compound  space group  case  functional  remark  result
TiP3TeO12  R3c  -  r²SCAN  -  net magnetic moment 0.00 μB per atom
YScZn2  #123  -  r²SCAN  -  electrons per atom (filled shells, Y 4d) 2.7; band centre from the Fermi level (filled shells, Y 4d) -1.86 eV; electrons per atom (filled shells, Sc 3d) 2.0; band centre from the Fermi level (filled shells, Sc 3d) -1.47 eV; electrons per atom (filled shells, Zn 3d) 9.9; band centre from the Fermi level (filled shells, Zn 3d) -7.23 eV
YSc3O6  P21/m  at 600 K  r²SCAN  -  lattice thermal conductivity 3.7 W/(m K); isotopically pure lattice thermal conductivity 3.7 W/(m K); lattice thermal conductivity in 100 nm grains 3.3 W/(m K); lattice thermal diffusivity 1.1 mm²/s; isochoric heat capacity 3.36 MJ/(m³ K); heat capacity weighted anharmonic linewidth percent of frequency 4.0
CaSc2Pt3  P4/mmm  -  r²SCAN  -  formation energy -1.22 eV per atom
Mg7Nb18O36  P-3m1  -  r²SCAN  -  volume 11.6 Å³ per atom
TiPdPtZn  #216  -  r²SCAN  -  volume 14.8 Å³ per atom
wurtzite-stannite Cu2CdGeS4  Pmn21  -  HSE06 with spin–orbit coupling  -  undoped Seebeck coefficient (900 K) -658 μV/K
BaV2F6  #162  -  TM  not the ground state  mean electron effective mass 0.58 electron masses
Tl4Ac3ScS8  #166  -  r2SCAN+rVV10  -  mean Bader charge (Tl) 0.59 e; mean Bader charge (Sc) 1.90 e; mean Bader charge (Ac) 2.04 e; mean Bader charge (S) -1.30 e
KH2C10O8S4  #2  -  r²SCAN  -  daylight through a 10 nm film 78 %; width of hyperbolic range 0.54 eV; mean interband ε2 from 800 to 2500 nm 0.03
Sr9Cu2Zn4O14  #12  antisite Sr on the Zn sublattice, 4i Wyckoff site with reduced coordinates (0.4, 0, 0.46)  HSE  -  transition level above valence band (+1/0) 0.49 eV; transition level below conduction band (+1/0) 3.14 eV
Pt2Cu5Ni  #139  (100)-plane biaxial strain: -2%  HSE  -  energy relative to the unstrained cell 8.536 meV/atom; mean in-plane stress, positive in tension -5.776 GPa